Simulation summary

r2SCAN+D3(BJ) run on TlGa3O4Cl4 (space group Fmm2) finished: volume of the conventional unit cell (Z = 4) = 826.1 Å³
PBE+D3(BJ) run on ordered AlSe0.5S0.5 (space group P-3m1) finished: volume of the conventional unit cell = 183.4 Å³, number of atoms in the cell = 8
DFT (PBE) run on Mg4SSeTe2 (space group P4/mmm) finished: volume of the conventional unit cell = 185.8 Å³, number of formula units Z = 1
WC run on V3NbO10 (space group Amm2) finished: volume of the conventional unit cell (Z = 2) = 410.0 Å³
r2SCAN+rVV10 run on NdYCl3 (space group C2/m) finished: volume of the conventional unit cell = 539.8 Å³, number of atoms in the cell = 20, volume per atom = 26.99 Å³
BEEF-vdW run on BaRhPb3 (space group I4mm) finished: volume of the conventional unit cell = 309.7 Å³, number of atoms in the cell = 10
SevenNet-l3i5 (machine-learned potential) run on LaIrNbO6 (space group P-31c) finished: volume of the conventional unit cell (Z = 2) = 256.3 Å³, volume per atom = 14.24 Å³
r2SCAN+U run on Ni5O6 (space group C2/m) finished: volume of the conventional unit cell = 211.4 Å³, number of atoms in the cell = 22
r2SCAN meta-GGA run on ilmenite-type ZnTiO3 (space group R-3) finished: volume of the conventional unit cell (hexagonal axes, Z = 6) = 310.6 Å³
DFT (PBEsol) run on Cu6PbWS8 (space group F-43m) finished: volume of the conventional unit cell (64 atoms) = 1268 Å³
r2SCAN+rVV10 run on GeBi2Ga2Te7 (space group P3m1) finished: volume of the conventional unit cell = 363.4 Å³, number of formula units Z = 1
DFT (PBE) run on rock-salt silver(I) fluoride finished: volume of the conventional unit cell (8 atoms) = 126.8 Å³, volume per atom = 15.85 Å³
PET-OMat-S (machine-learned potential) run on NbIr2Al3 (space group P4/mmm) finished: volume of the conventional unit cell (Z = 1) = 88.65 Å³
DFT (PBEsol) run on Ag3PS4 (silver tetrathiophosphate) (space group Pmn2_1) finished: volume of the conventional unit cell = 329.9 Å³, number of atoms in the cell = 16
r2SCAN+U run on Ca2VO4 (space group P4_2/ncm) finished: volume of the conventional unit cell (28 atoms) = 338.5 Å³
optB88-vdW run on NbIr3 (space group Pm-3m) finished: volume of the conventional unit cell = 60.48 Å³, number of formula units Z = 1
revPBE+D3 run on PbBiO2Cl (space group Cmcm) finished: volume of the conventional unit cell = 390.2 Å³, number of atoms in the cell = 20
AM05 run on Li2SrTa2O7 (space group I4/mmm) finished: volume of the conventional unit cell (24 atoms) = 285.5 Å³, volume per atom = 11.90 Å³
DFT (PBEsol) run on Cs2AgAuBr3Cl3 (space group Fmm2) finished: volume of the conventional unit cell = 1227 Å³, number of formula units Z = 4
r2SCAN+rVV10 run on CrSiO4(TeO3) (space group R-3m) finished: volume of the conventional unit cell (hexagonal axes, Z = 6) = 864.0 Å³
rVV10 run on C6H14Fe2N4O4Te2 (space group P-1) finished: volume of the conventional unit cell = 375.7 Å³, number of atoms in the cell = 32
MEAM (force field) run on CoAl4 (space group R-3m) finished: volume of the conventional unit cell (hexagonal axes) = 225.3 Å³, number of formula units Z = 3
vdW-DF2 run on Pb3Zn3Te5Se (space group Cm) finished: volume of the conventional unit cell = 932.4 Å³, number of formula units Z = 2, volume per atom = 38.85 Å³
HSE06 hybrid DFT run on Si3Ge7 (space group I-4m2) finished: volume of the conventional unit cell = 438.1 Å³, number of formula units Z = 2